Compound & Symmetry & Functional & Result \\
\hline
Hf3Pd2Cu2As4 & Pm & r2SCAN & DOS at the Fermi level 0.37 per eV per atom \\
ScZr3 & Pmm2 & MACE-MPA-0 (machine-learned potential) & softest optical mode frequency at q = 0 (negative if unstable) 75.56 cm-1 \\
Cu2Se3 & Fdd2 & r2SCAN & ε2^inter(0.5 eV) 38; ε2^inter(0.75 eV) 14; ε2^inter(1 eV) 15; ε2^inter(1.25 eV) 9.3; ε2^inter(1.5 eV) 9.2; ε2^inter(2 eV) 14 \\
BiSc7Cr8Te8O48 & P-1 & r²SCAN+U & E_form -2.2 eV atom⁻¹ \\
CoIn2GeO6 & R3 & r²SCAN+U & energy separation to the next valence band of the same spin 0.08 eV \\
Ca3Sn5 & Cmcm & r2SCAN & average QTAIM atomic volume of Ca 15.5 Å³; average QTAIM atomic volume of Sn 36.0 Å³ \\
FrGdTe2 & R-3m & r²SCAN+rVV10 & Vzz at the Fr nucleus -27.5 ×10²¹ V/m²; EFG asymmetry (Fr) 0.00; Vzz at the Gd nucleus 1.23 ×10²¹ V/m²; EFG asymmetry (Gd) 0.05; absolute value of eQV_zz/h at the gadolinium nucleus 37.7 MHz; frequency of the uppermost Gd NQR line 18.9 MHz \\
K4U5O15(TeO3)2 & P-1 & r2SCAN & effective hole mass along a direction 2° from the a axis 3.4 m₀; effective mass of holes at 10° to the ac-plane normal 4.1 m₀; out-of-plane hole effective mass (⊥ ab) 50 m₀ \\